Within HSE, sphalerite (zinc monosulfide) is found to have a cell volume V of 159.7 Å³ and a number of atoms in the cell of 8.

Ba2IrZn [Amm2] was studied in r²SCAN, where its cell volume V (8 atoms) equals 252.7 Å³.

TiCoNiZn [F-43m] was studied in SevenNet-l3i5 (machine-learned potential), where its cell volume V (16 atoms) equals 199.3 Å³ and its volume per atom equals 12.46 Å³.

Within HSE, InAsO2 [R-3m] is found to have a cell volume V (hexagonal axes, 12 atoms) of 173.1 Å³ and a volume per atom of 14.43 Å³.